C13H19N3O5 [P21]; r²SCAN+rVV10; density of states effective mass for electrons 13 mₑ; conduction-band effective DOS at 300 K 1.1e+21 cm⁻³; energy of the next conduction band above the lowest one 0.00 eV; hole effective mass 4.7 mₑ; m*_DOS,h 4.3 mₑ; 300 K effective density of valence-band states NV 2.3e+20 cm⁻³
CuBSeS [I2_12_12_1], calculated at 300 K; DFT (r2SCAN); a-axis κph within one 100 nm crystallite 3.0 W/(m·K); κL along b in a single 100 nm grain 3.3 W/(m·K); intragranular κ_lat along the c axis (grain size 100 nm) 3.2 W/(m·K)
Zr2As3Se [P4mm]; DFT (r2SCAN); E_f -1.08 eV/atom
BaTi2As2O [P4/mmm]; r²SCAN, with independent particles; thin-film extinction coefficient (k) at λ = 365 nm 1.84; real part of the film's complex refractive index at 365 nm 2.90
Fr2LiCeBr6 [Fm-3m]; r²SCAN+U; Ce local moment 1.00 μB
Rb3Sc2PuSe6 [C2/m]; r²SCAN+rVV10 shifted to the HSE06 gap; computed absorption threshold measured from the band-gap energy 0.75 eV; direct optical absorption onset E_onset at 10 μm⁻¹ 3.53 eV; absorption coefficient at 589 nm from direct transitions 0.00 per μm; maximum theoretical PV efficiency for a 0.5-micrometer-thick absorber (direct absorption only) 5.1 %
Kr (krypton) [Fm-3m], P = 4 GPa; LDA+SOC; harmonic average of the effective mass of holes over crystal directions 1.072 mₑ
Cs2LiYF6 [Fm-3m]; hybrid DFT (HSE06); computed Eg (direct) 9.65 eV; computed band gap with SOC 9.57 eV
GeSi [Pmma]; DFT (r2SCAN); bulk modulus B0 84 GPa
superhydrous phase B (Mg10Si3O14(OH)4) [Pnnm]; DFT (r2SCAN); energy spacing of the two uppermost valence bands 0.00 eV
monoclinic hafnium dioxide [P2_1/c], calcium–tin defect pair (Ca_Hf–Sn_Hf); PBE0 (remark: some electrons of Ca_Hf–Sn_Hf(-4) may be the host's own); (2-/4-) thermodynamic transition level above the valence band edge 5.32 eV
Ba3ScB9O18 [P63/m]; hybrid DFT (HSE06); computed band gap Eg 7.33 eV